DFT results

At the optB88-vdW level, orthorhombic S₂Si (Ibam) shows a volume of the unit cell (12 atoms) of 293.1 Å³.
According to r2SCAN+D3(BJ), Ta2WS4Te2 (P3m1) has a cell volume V of 196.6 Å³ and a number of formula units Z of 1.
According to PET-OMat-S (machine-learned potential), tetragonal AsIrZr (P4₂/mmc) has a conventional cell volume of 118.6 Å³ and a number of atoms in the cell of 6.
At the DFT (r2SCAN) level, hexagonal MgNi₆Si₆ (P6/mmm) shows a cell volume V (Z = 1) of 155.1 Å³.
At the hybrid DFT (HSE06) level, rhombohedral GdLuO₃ (R3̄) shows a unit cell volume (hexagonal axes) of 435.0 Å³ and a number of atoms in the cell of 30.
According to DFT (r2SCAN), orthorhombic Co₅Pd₃ (Pmmm) has a cell volume V of 199.5 Å³, a number of formula units Z of 2 and a volume per atom of 12.47 Å³.
According to r2SCAN+rVV10, triclinic F₃₂Ge₇Hf₃TcTi (P1) has a unit-cell volume (44 atoms) of 634.9 Å³.
At the DFT (r2SCAN) level, monoclinic CdMgO₃Zn (Cm) shows a unit cell volume of 157.3 Å³, a number of atoms in the cell of 12 and a volume per atom of 13.11 Å³.